Simulation summary

At the PBEsol level, BaCdAl2Si (barium cadmium aluminum silicide) [Imm2] shows a unit-cell volume (Z = 2) of 227.6 Å³ and a volume per atom of 22.76 Å³. According to PBEsol+U, Bi2RuAlO6 (bismuth ruthenium aluminum oxide) [P4/mmm] has a volume of the conventional unit cell of 113.4 Å³ and a number of formula units Z of 1. At the LDA level, rock-salt SrSe [Fm-3m] shows a cell volume of 230.9 Å³ and a number of atoms in the cell of 8. According to PET-MAD-S 1.6 (machine-learned potential), CaPt2AlSi [P4/nmm] has a volume of the conventional unit cell (10 atoms) of 180.3 Å³. At the PET-MAD-S 1.6 (machine-learned potential) level, Zn4SnGeO8 [F-43m] shows a cell volume V of 611.5 Å³ and a number of atoms in the cell of 56. According to BEEF-vdW, palladium cobaltate delafossite has a volume of the unit cell (hexagonal axes) of 129.7 Å³ and a number of formula units Z of 3. According to r²SCAN, the Y-Rh-Al compound Y2Rh3Al9 [C2/c] has a cell volume (Z = 4) of 927.9 Å³. According to PET-OMat-S (machine-learned potential), Ti3VSi2N2 [P-3m1] has a volume of the unit cell of 193.8 Å³ and a number of atoms in the cell of 16. At the HSE06 level, Rb2TiCl4Br2 [I4/mmm] shows a volume of the conventional unit cell (18 atoms) of 558.4 Å³ and a volume per atom of 31.02 Å³. At the r²SCAN level, Pb3HgSeTe3 [Amm2] shows a unit cell volume (Z = 2) of 539.9 Å³. According to HSE06, the Cu-Al compound CuAl [Amm2] has a unit-cell volume (12 atoms) of 179.7 Å³ and a volume per atom of 14.98 Å³. According to r²SCAN, MgZn2As2 (magnesium zinc arsenide) [P42/nmc] has a cell volume (40 atoms) of 849.6 Å³.